Task: estimate the r2SCAN+rVV10 result for the Mo2C(010)/Al(110) interface.
Answer: work of separation 3.77 J/m², shortest distance across 1.96 Å and contact potential 0.24 eV

Q: What does PET-OMat-S (machine-learned potential) give for tetragonal niobium digermanide (I4/mmm) (remark: without LO-TO splitting)?
A: The highest zone-center phonon is 198 cm-1.

Q: What does r2SCAN meta-GGA give for hexagonal ZrPtIn (P-62c)?
A: The field gradient Vzz (Zr) is 5.24 ×10²¹ V/m², the field gradient's asymmetry (Zr) is 0.78, the quadrupole coupling size (Zr) is 22.3 MHz, the highest NQR line (Zr) is 6.12 MHz, the field gradient Vzz (In) is 6.58 ×10²¹ V/m² and the field gradient's asymmetry (In) is 0.50.

Task: estimate the r2SCAN with HSE06 band edges result for the Ge self-interstitial in monoclinic Pb3GeO5 (P2_1) (remark: further charges may be stable).
Answer: zero phonon line (hole capture at charge +3) 1.92 eV, relaxation energy (hole capture at charge +3) 1.15 eV, mean phonon energy (hole capture at charge +3) 44 meV, classical barrier to nonradiative capture (hole capture at charge +3) 0.13 eV, emission peak if radiative (hole capture at charge +3) 0.78 eV and emission width at 300 K (hole capture at charge +3) 0.64 eV

Q: What does r2SCAN+rVV10 give for Na3Ba2NpS6 (C2/m)?
A: The electron density of states mass is 5.5 m_e, the effective density of conduction states at 300 K is 3.2e+20 per cm³, the distance to the next conduction band of its spin is 0.05 eV, the hole mass is 10 m_e, the hole density of states mass is 8.9 m_e and the effective density of valence states at 300 K is 6.6e+20 per cm³.

Task: estimate the B3PW91 result for rhombohedral CsNaLiP (R3m) (on the lattice of CsNaLiAs).
Answer: computed smallest direct gap 1.185 eV

Q: What does HSE06 hybrid DFT give for MgAl2(AsO4)2(OH)2·8H2O (P-1)?
A: The computed band gap is 6.30 eV.

Q: What does r2SCAN+rVV10 give for the InSb(110)/BiInO3(100) interface?
A: The work of separation is 0.72 J/m², the shortest distance across is 2.00 Å and the interface dipole is -0.09 eV.